| formula | symmetry | method | result |
|---|---|---|---|
| vanadium disilicide (VSi2) | Cmcm, orthorhombic | DFT (PBEsol) | volume of the unit cell 152.8 Å³; number of atoms in the cell 12; volume per atom 12.73 Å³ |
| MgScCu4 | F-43m, cubic | hybrid DFT (HSE06) | volume of the unit cell 356.0 Å³; number of atoms in the cell 24 |
| AuCu3-type MgPd3 | - | SevenNet-0 (machine-learned potential) | conventional cell volume (4 atoms) 62.95 Å³ |
| Cs2AgNpI6 | P-3m1 | r²SCAN+U | unit cell volume (Z = 1) 453.8 Å³ |
| As2P2S4 | C2/c | DFT (r2SCAN) | unit cell volume (32 atoms) 846.4 Å³ |
| Na2InYI6 | R3 | r²SCAN+D3(BJ) | unit cell volume (hexagonal axes) 1202 Å³; number of atoms in the cell 30 |
| Cs4Mg3Br4Cl6 | Cmce, orthorhombic | DFT (r2SCAN) | unit-cell volume (68 atoms) 2191 Å³; volume per atom 32.22 Å³ |
| Zr2O | Pnnm, orthorhombic | HSE12s | unit cell volume (Z = 2) 93.98 Å³ |
| ZnCd3Se2Te2 | P3m1, trigonal | DFT (PBE) | unit cell volume 251.2 Å³; number of formula units Z 1; volume per atom 31.40 Å³ |
| BaCuSiGe2 | I4mm | DFT (PBEsol) | unit-cell volume (10 atoms) 197.5 Å³; volume per atom 19.75 Å³ |
| ScTaReZn | F-43m | DFT (PBE) | cell volume V (16 atoms) 269.4 Å³; volume per atom 16.84 Å³ |
| hcp nickel | P6_3/mmc, hexagonal | EAM (force field) | unit cell volume (2 atoms) 21.78 Å³; volume per atom 10.89 Å³ |